First-principles data

SrInBi (Pnma)
functional: r2SCAN+rVV10
volume of the conventional unit cell (12 atoms): 416.8 Å³
volume per atom: 34.73 Å³

NaYCr2O6 (Pmn2_1, orthorhombic)
functional: PBE+U
unit cell volume (Z = 2): 214.6 Å³